First-principles data

1. orthorhombic Au2Cu3 in Fdd2, orthorhombic: EAM (force field) structural energy difference relative to the R-3m form -23.70 meV/atom